Formula, Space group, Method, Result
Ir2CaP2, P3221, r2SCAN+rVV10, conventional cell volume (Z = 3) 265.2 Å³; volume per atom 17.68 Å³
ZnAg, R-3m, r2SCAN meta-GGA, volume of the unit cell (hexagonal axes) 94.88 Å³; number of atoms in the cell 6
rhombohedral BiI3, R-3, HSE06+D3, "cell volume V (hexagonal axes, Z = 6) 966.2 Å³; volume per atom 40.26 Å³"
GaF3, Pnma, r2SCAN meta-GGA, cell volume V 189.1 Å³; number of formula units Z 4
Cs2RhU3O12, R-3m, r2SCAN meta-GGA, "conventional cell volume (hexagonal axes, 54 atoms) 965.5 Å³"
InCuAuPt, F222, HISS, cell volume V (16 atoms) 256.3 Å³; volume per atom 16.02 Å³
La4Sb2Te, I-42d, r2SCAN+rVV10, unit cell volume 897.7 Å³; number of atoms in the cell 28
Sn2PtCuSr, I-4m2, DFT (PBEsol), unit-cell volume 227.7 Å³; number of atoms in the cell 10; volume per atom 22.77 Å³
LiSr, Pm-3m, SevenNet-l3i5 (machine-learned potential), cell volume V 76.58 Å³; number of formula units Z 1
TaLi2NaO4, C2/m, DFT (PBEsol), cell volume 174.0 Å³; number of formula units Z 2; volume per atom 10.87 Å³
MgCd2O3, Cmc21, MACE-MPA-0 (machine-learned potential), unit-cell volume 365.2 Å³; number of formula units Z 4
TiNbO4, Cmmm, r2SCAN meta-GGA, unit cell volume (12 atoms) 133.3 Å³
Mo2BaO6, R3m, r2SCAN meta-GGA, cell volume (hexagonal axes) 830.5 Å³; number of formula units Z 6
PtCeSi2, Cmcm, r2SCAN meta-GGA, unit cell volume (Z = 4) 305.1 Å³
CoTiZrGe, Pmc21, DFT (PBEsol), unit cell volume 126.9 Å³; number of formula units Z 2
Ga4Na9, Cmcm, r2SCAN meta-GGA, unit cell volume (52 atoms) 1344 Å³; volume per atom 25.85 Å³
Mo6W, C2/m, EAM (force field), cell volume V 219.8 Å³; number of atoms in the cell 14
BeB11C3, Cm, r2SCAN meta-GGA, unit-cell volume (30 atoms) 213.0 Å³
Fe4AlGa3Ge4, I4mm, DFT (PBEsol), volume of the conventional unit cell 335.9 Å³; number of formula units Z 2; volume per atom 14.00 Å³
L21 InPd2Sc, -, DFT (PBEsol), unit cell volume (Z = 4) 272.9 Å³
Ti2AgYO6, I-42m, DFT (PBE), unit cell volume (20 atoms) 229.1 Å³; volume per atom 11.46 Å³
half-Heusler LiMgSb, F-43m, r2SCAN meta-GGA, cell volume 289.2 Å³; number of formula units Z 4
Ni2Pd, P-3m1, DFT (PBEsol), cell volume V 36.11 Å³; number of atoms in the cell 3
Pb4S2SeTe, Pm, optB86b-vdW, unit cell volume (8 atoms) 237.5 Å³; volume per atom 29.69 Å³
GaZnMn6Nb4, P-3m1, DFT (PBEsol), unit-cell volume (Z = 1) 158.0 Å³
Ga2Al3PSb4, R3m, r2SCAN+D3(BJ)+SOC, unit cell volume (hexagonal axes) 806.9 Å³; number of formula units Z 3
Ti2RuSi2, C2/m, HISS, volume of the unit cell 142.9 Å³; number of atoms in the cell 10
Cs2PoI6, Fm-3m, HSE06 hybrid DFT, unit cell volume (Z = 4) 1766 Å³
La2InSbTe6, Cm, DFT-LDA, unit cell volume 698.6 Å³; number of atoms in the cell 20
Fe2LuO4, R-3m, vdW-DF3-opt2, "conventional cell volume (hexagonal axes, 21 atoms) 252.0 Å³"
CdMgS2, Pmn21, DFT (PBEsol), cell volume 188.7 Å³; number of formula units Z 2
Sn2Sc, I41/amd, r2SCAN meta-GGA, unit cell volume (24 atoms) 564.5 Å³